{"formula": "K2YBiS4", "sg": "P2/m", "case": "+0.75% uniaxial strain along [100]", "xc": "r2SCAN meta-GGA", "remark": "without LO-TO splitting", "highest optical phonon frequency at Γ [cm-1]": 267}
{"formula": "Y3N2S", "sg": "P-3m1", "xc": "r2SCAN meta-GGA", "shear modulus [GPa]": 96.3, "Young's modulus E [GPa]": 234, "Poisson ratio": 0.22, "mass per unit volume [g cm⁻³]": 5.42, "modulus of hydrostatic compression [GPa]": 137, "elastic anisotropy index Aᵁ": 0.08}
{"formula": "In2PBi", "sg": "R3m", "xc": "DFT (PBEsol)", "lowest q = 0 optical phonon frequency ν_opt (minus sign if imaginary) [cm-1]": 18.48}
{"formula": "MgAgF4", "sg": "P21/c", "xc": "DFT-LDA", "lowest q = 0 optical phonon frequency ν_opt (minus sign if imaginary) [cm-1]": 50.83}
{"formula": "2H-LaBr2", "sg": "P63/mmc", "case": "at 300 K", "xc": "r2SCAN+rVV10", "cubic force at classical thermal amplitudes (% of harmonic)": 21, "four-phonon scattering as a percentage of all scattering of heat-carrying phonons": 14, "tunnelling contribution as a percentage of thermal conductivity": 1}
{"formula": "Pb4CdS5", "sg": "R-3m", "xc": "DFT-LDA", "cell volume per atom [Å³ per atom]": 23.5}
{"formula": "Zr4P3S", "sg": "R-3m", "xc": "r2SCAN meta-GGA", "ωp [eV]": 4.94, "Fermi velocity vF (rms) [×10⁵ m/s]": 6.34, "resistivity–mean free path product (ρλ) [×10⁻¹⁶ Ω m²]": 13.6, "lowest free-carrier plasma energy [eV]": 3.21, "largest principal value of ωp [eV]": 5.60, "resistivity–mean free path product along the best axis [×10⁻¹⁶ Ω m²]": 10.7}
{"formula": "K3Ce3PuSe8", "sg": "R-3m", "xc": "r2SCAN+rVV10", "K-site Vzz [×10²¹ V/m²]": -1.10, "EFG asymmetry (K)": 0.31, "modulus of the potassium nuclear quadrupole coupling e²Qq/h [MHz]": 1.60, "highest nuclear quadrupole resonance frequency of potassium [MHz]": 0.815}
{"formula": "melilite-type Ba2ZnGe2OS6", "xc": "r2SCAN meta-GGA", "Kurtz–Perry effective second-harmonic generation coefficient dKP [pm/V]": 1.16, "maximum SHG coefficient d for parallel pump and harmonic polarizations [pm/V]": 1.59, "Miller δ [pm/V]": 0.029}
{"formula": "CaBr2·6H2O", "sg": "P321", "xc": "r2SCAN and r2SCAN+rVV10", "largest electro-optic tensor element rij [pm/V]": 1.14, "maximum n³r [pm/V]": 4.71, "maximum n³r/ε with ε along the applied field [pm/V]": 0.87}
{"formula": "LiCuGa2S4", "sg": "I-4", "xc": "r2SCAN meta-GGA", "nearest-neighbour bond length d(Ga–S) [Å]": 2.29, "nearest-neighbour bond length d(Cu–S) [Å]": 2.31, "nearest-neighbour bond length d(Li–S) [Å]": 2.38}
{"formula": "LaIr2Ga2", "sg": "P4/nmm", "xc": "r2SCAN meta-GGA", "mean net atomic charge of La from Bader analysis [e]": 1.67, "mean net atomic charge of Ir from Bader analysis [e]": -1.27, "mean net atomic charge of Ga from Bader analysis [e]": 0.44}
{"formula": "K3SbSe4 (potassium tetraselenoantimonate)", "sg": "R3c", "case": "mobile holes (h⁺)", "xc": "HSE06 + SOC", "(S²σ/τ)_max at room temperature [×10¹⁰ W/(m K² s)]": 8.6, "(S²σ/τ)_max at T = 600 K [×10¹⁰ W/(m K² s)]": 19, "(S²σ/τ)_max at T = 900 K [×10¹⁰ W/(m K² s)]": 24}
{"formula": "MgPt(BO3)2", "sg": "R-3", "case": "at 600 K", "xc": "r2SCAN meta-GGA", "median phonon group velocity (heat-carrying modes, minimum-κ direction) [km s⁻¹]": 2.0, "median lifetime of heat-carrying phonons along the direction of lowest thermal conductivity [ps]": 9.4}
{"formula": "NiHf2GeTe5", "sg": "R-3m", "xc": "r2SCAN+rVV10", "formation energy [eV per atom]": -0.67}
{"formula": "RuCoPbO6", "sg": "P312", "xc": "MACE-MPA-0 (machine-learned potential)", "bulk modulus K [GPa]": 72}
{"formula": "SmMgPO", "sg": "R-3m", "xc": "MACE-MPA-0 (machine-learned potential)", "cell volume per atom [Å³ per atom]": 18.4}
{"formula": "ordered MgTe0.75S0.25", "sg": "Cm", "xc": "r2SCAN meta-GGA", "lowest q = 0 optical phonon frequency ν_opt (minus sign if imaginary) [cm-1]": 43.83}
{"formula": "Cu4TiSe4", "sg": "I-42m", "xc": "r2SCAN meta-GGA", "Cu RMS displacement per axis at 298 K [Å]": 0.118, "Ti RMS displacement per axis at 298 K [Å]": 0.077, "Se RMS displacement per axis at 298 K [Å]": 0.096}
{"formula": "CaMgPd2Si2", "sg": "P-3m1", "case": "substitutional Pt impurity at the Pd site (Pt(Pd)), 1 in 18", "xc": "HSE06 hybrid DFT", "substitutional energy [eV]": -0.55}
{"formula": "Nd4HgS2", "sg": "Cmcm", "xc": "r2SCAN meta-GGA", "formation energy [eV per atom]": -1.51}
{"formula": "La2Pd2O5", "sg": "P42/m", "xc": "r2SCAN meta-GGA", "average linear thermal expansion coefficient at 100 K [10⁻⁶/K]": 4.3, "average linear thermal expansion coefficient at 200 K [10⁻⁶/K]": 7.3, "average linear thermal expansion coefficient at room temperature [10⁻⁶/K]": 8.7, "average linear thermal expansion coefficient at 400 K [10⁻⁶/K]": 9.3, "average linear thermal expansion coefficient at 500 K [10⁻⁶/K]": 9.7, "average linear thermal expansion coefficient at 700 K [10⁻⁶/K]": 10.0}
{"formula": "NpPt5Si", "sg": "P4/mmm", "xc": "r2SCAN meta-GGA", "ρλ figure of merit along the worst transport axis [×10⁻¹⁶ Ω m²]": 62.5}
{"formula": "Tl4Si5O12", "sg": "C2/c", "xc": "r2SCAN meta-GGA", "mean net atomic charge of Tl from Bader analysis [e]": 0.76, "mean net atomic charge of Si from Bader analysis [e]": 3.34, "mean net atomic charge of O from Bader analysis [e]": -1.65}